formula & space group & system & theory & result \\
\hline
Pd$_5$Se & C2/m, #12 & - & DFT (r2SCAN) & DOS(E$_F$) 0.80 per eV per atom \\
BaZn(BO$_3$)F & P$\bar{6}$, #174 & iron on the zinc site (FeZn) & r²SCAN with HSE06 band edges & emission bandwidth at room temperature for hole capture by a center of charge 0 0.76 eV \\
NaCr$_2$CmO$_8$ & I$\bar{4}$m2, #119 & - & DFT (r2SCAN) & largest magnetic moment from the spin density integrated over an atomic sphere 6.42 μ_B \\
Pt$_2$CuAl & Pmmm, #47 & silver on the copper site (AgCu), 1 out of 8 & DFT (r2SCAN) & ΔE$_{sub}$ 0.8 eV \\